Simulation summary

PaCa2Tl3Se6 (C2/m) by r²SCAN+rVV10 -> volume per atom 29.1 Å^3/atom
OsCsC3O3Cl3 (P2_1/c), 189Os Mössbauer spectroscopy by r2SCAN -> osmium isomer shift δIS (rel. to Ir-189 source) -0.04 mm/s
Ca2Ge3Cl2F12 (P1) by r²SCAN+rVV10 -> magnetic moment 0.00 μB per atom
Ru2CaRbO8 (P-3m1) by r2SCAN -> Ca 3d contribution to N(EF) in states per eV per Ca atom 0.065, Ru 4d contribution to N(EF) in states per eV per Ru atom 1.56, O 2p contribution to N(EF) in states per eV per O atom 0.63
AlNi6Hf (P4/mmm) by r2SCAN -> real permittivity ε′ at 633 nm -7.2, imaginary part of the dielectric constant at a wavelength of 633 nm 37
CdIn (I41md), wavelength: 633, thickness: 10 by PBEsol -> smallest principal value of ħω_p 7.94 eV, ratio of the two largest principal plasma energies (smaller/larger) 0.92, reflectivity at 633 nm 87 %, Q_LSP (−ε′/ε″) at 633 nm 2.11, L* value 95, red–green coordinate a* 0.00
TaTi2SiC4 (P3m1) by HSE06 -> frequency of the lowest Γ-point optical mode (negative values denote imaginary frequencies) 82.92 cm^-1
ordered LaPd2Ga0.5Al0.5 (P-3m1) by r2SCAN -> nearest-neighbour Pd–Al distance 2.63 Å, nearest-neighbour Pd–Ga distance 2.63 Å, nearest-neighbour La–Pd distance 3.07 Å
Ag6Pd3La2 (P-62m) by r2SCAN -> density of states at the Fermi level 0.38 per eV per atom
Zn2VTi2 (C2/m) by r2SCAN -> Vzz(Ti) -2.07 ×10²¹ V/m², (Vxx − Vyy)/Vzz at the Ti site 0.62, magnitude of CQ(Ti) 12.4 MHz, frequency of the uppermost Ti NQR line 2.54 MHz, Vzz(V) 4.01 ×10²¹ V/m², (Vxx − Vyy)/Vzz at the V site 0.53
HfBa4O6 (R-3c), at 600 kelvin by r2SCAN -> median MFP of heat-carrying phonons 6.8 nm, v_median of heat-carrying phonons 2.1 km s⁻¹, median lifetime of heat-carrying phonons 3.1 ps
Au3AgCu4 (I4/mmm) by r2SCAN -> nearest-neighbour Cu–Au distance 2.68 Å, nearest-neighbour Cu–Ag distance 2.69 Å